1. AlCdCuS₃ (space group Cm): r2SCAN Cv (T = 50 K) 39.0 J/(mol K), Cv (T = 100 K) 76.2 J/(mol K), Cv (T = 200 K) 117.6 J/(mol K), Cv (T = 298 K) 133.2 J/(mol K), Cv (T = 600 K) 145.2 J/(mol K), Cv (T = 1000 K) 148.2 J/(mol K)
2. ZnPdHo (space group P6̄2m): r2SCAN phonon entropy at 50 K 19.5 J/(mol K), phonon entropy at 100 K 54.0 J/(mol K), phonon entropy at 200 K 99.9 J/(mol K), phonon entropy at 298 K 128.7 J/(mol K), phonon entropy at 600 K 180.3 J/(mol K), phonon entropy at 1000 K 218.4 J/(mol K)
3. RhMn₂ (space group I4/mmm): r2SCAN, harmonic band-edge frequency ratio f_upper/f_lower of the first phononic bandgap calculated with r2SCAN (1 if no gap exists) 1, phonon zero-point energy computed with the r2SCAN functional 33.9 meV/atom, lattice vibrational entropy (r2SCAN, T = 298 K) 90.6 J/(mol K)
4. A15 IrCr₃: PBEsol+DMFT Sommerfeld constant 22.600 mJ/(mol K²)
5. Ca5In2P6 (space group Pbam): r2SCAN Cv (T = 50 K) 73 J/(mol K), Cv (T = 100 K) 182 J/(mol K), Cv (T = 200 K) 273 J/(mol K), Cv (T = 298 K) 299 J/(mol K), Cv (T = 600 K) 317 J/(mol K), Cv (T = 1000 K) 322 J/(mol K)
6. La₄C₂N₅ (space group C2/m): r2SCAN energy above hull (E_hull) 40 meV/atom, cohesive energy per atom 6.16 eV per atom, density of states at the Fermi level 0.25 per eV per atom, γ_bare 6.5 mJ/(mol K²), D_calc 6.75 g/cm3
7. Ag₃CrSe₄ (space group P4̄3m): PBEsol+DMFT Sommerfeld constant 57.208 mJ/(mol K²)
8. MgAl2SiN4 (space group Pmn21): PBEsol, harmonic, at constant volume PBEsol harmonic phonon heat capacity C_V at 298 K 122.4 J/(mol K)
9. CrK₂OF₅ (space group Cmcm): r2SCAN+U phonon entropy at 50 K 34.2 J/(mol K), phonon entropy at 100 K 92.7 J/(mol K), phonon entropy at 200 K 187.2 J/(mol K), phonon entropy at 298 K 257.4 J/(mol K), phonon entropy at 600 K 398.7 J/(mol K), phonon entropy at 1000 K 509.4 J/(mol K)
10. Sn₄Ir₂Y₃ (space group C2/m): r2SCAN energy above hull (E_hull) 88 meV/atom, cohesive energy per atom 5.14 eV per atom, density of states at the Fermi level 0.41 per eV per atom, γ_bare 8.64 mJ/(mol K²), D_calc 8.81 g/cm3, E_form (SOC) -0.725 eV per atom
11. RbCoPuS3 (space group Cmcm): r2SCAN energy above hull (E_hull) 0.0 meV/atom, cohesive energy per atom 4.42 eV per atom, density of states at the Fermi level 0.14 per eV per atom, γ_bare 2.04 mJ/(mol K²), D_calc 5.29 g/cm3, E_form (SOC) -1.497 eV per atom
12. Zr3MoCN3 (space group P4/mmm): PBEsol+DMFT Sommerfeld constant 10.104 mJ/(mol K²)